Computed values

According to r2SCAN+rVV10, C13H8I2O (Ccc2) has a calculated minimum direct band gap of 2.78 eV and a calculated fundamental gap including spin–orbit effects of 2.63 eV.

At the r2SCAN+rVV10 level, PdF4 (P2/c) shows a calculated minimum direct band gap of 1.54 eV.

According to GW (G0W0@r2SCAN), CdAlSbS (R3m, #160) has a calculated minimum direct band gap of 1.31 eV, a QP weight at the VBM of 0.77, a QP renormalization factor Z<sub>CBM</sub> of 0.79, a calculated fundamental gap including spin–orbit effects of 1.12 eV and a calculated min. direct gap (incl. SOC) of 1.12 eV.

At the hybrid DFT (HSE06) level, C2H6OS (P21/c) shows a calculated minimum direct band gap of 5.68 eV and a calculated fundamental gap including spin–orbit effects of 5.68 eV.

According to hybrid DFT (HSE06), MgGeI4 (C2/m) has a calculated minimum direct band gap of 2.95 eV, a calculated fundamental gap including spin–orbit effects of 2.83 eV and a calculated min. direct gap (incl. SOC) of 2.83 eV.

According to hybrid DFT (HSE06), ordered InSb<sub>0.25</sub>As<sub>0.75</sub> (P-43m, #215) has a calculated minimum direct band gap of 0.21 eV and a calculated fundamental gap including spin–orbit effects of 0.00 eV.

At the hybrid DFT (HSE06) level, Y2(CN2)NI (Cmmm) shows a calculated minimum direct band gap of 3.38 eV, a calculated fundamental gap including spin–orbit effects of 2.76 eV and a calculated min. direct gap (incl. SOC) of 3.37 eV.

At the r2SCAN+rVV10 level, ScAs<sub>3</sub>S<sub>6</sub> (P2<sub>1</sub>/m, #11) shows a calculated minimum direct band gap of 0.75 eV.

According to hybrid DFT (HSE06), Ag<sub>2</sub>PbCdCl<sub>6</sub> (R-3, #148) has a calculated minimum direct band gap of 4.23 eV, a calculated fundamental gap including spin–orbit effects of 3.73 eV and a calculated min. direct gap (incl. SOC) of 3.91 eV.

At the hybrid DFT (HSE06) level, C<sub>9</sub>H<sub>10</sub>N<sub>4</sub>O<sub>4</sub> (P-1, #2) shows a calculated minimum direct band gap of 2.65 eV and a calculated fundamental gap including spin–orbit effects of 2.65 eV.

At the hybrid DFT (HSE06) level, LiCuGeS<sub>3</sub> (P2<sub>1</sub>/m, #11) shows a calculated minimum direct band gap of 1.12 eV and a calculated fundamental gap including spin–orbit effects of 1.12 eV.

According to hybrid DFT (HSE06), SrAt<sub>2</sub>·2H<sub>2</sub>O (C2/c, #15) has a calculated minimum direct band gap of 3.09 eV, a calculated fundamental gap including spin–orbit effects of 2.24 eV and a calculated min. direct gap (incl. SOC) of 2.37 eV.

According to GW (G0W0@r2SCAN), Mg<sub>2</sub>InSbN<sub>4</sub> (Pmn2<sub>1</sub>, #31) has a calculated minimum direct band gap of 2.52 eV, a QP weight at the VBM of 0.75, a QP renormalization factor Z<sub>CBM</sub> of 0.80, a calculated fundamental gap including spin–orbit effects of 2.52 eV and a calculated min. direct gap (incl. SOC) of 2.52 eV.

According to hybrid DFT (HSE06), NiFeSe<sub>2</sub> (P-4m2, #115) has a calculated minimum direct band gap of 1.03 eV.

According to r2SCAN+U, Cu<sub>3</sub>TiO<sub>4</sub> (P2/m, #10) has a calculated minimum direct band gap of 1.41 eV.

According to r2SCAN+rVV10, RbNaPtCl<sub>6</sub> (P312, #149) has a calculated minimum direct band gap of 2.50 eV and a calculated fundamental gap including spin–orbit effects of 2.35 eV.